DFT results

crystal, symmetry, method, calculated gap of one spin [eV]
Sr3Mn2GaO9, "P-3m1, No. 164", HSE06, 1.99
Sr5Si3F, I4/mcm, HSE06, 1.31